orthorhombic lithium europium antimonide LiEuSb in Pnma / r2SCAN+rVV10 / absolute value of the spin moment μ_S at the Eu site (SOC included): 6.85 μB / net spin moment with SOC: 6.98 μB per formula unit
double perovskite La2MgPtO6 / r2SCAN / occupation n_5d per La atom: 1.1 / occupied La 5d band center relative to the valence band maximum: -3.36 eV / occupation n_4f per La atom: 0.2 / occupied La 4f band center relative to the valence band maximum: -2.36 eV / occupation n_5d per Pt atom: 7.6 / occupied Pt 5d band center relative to the valence band maximum: -3.75 eV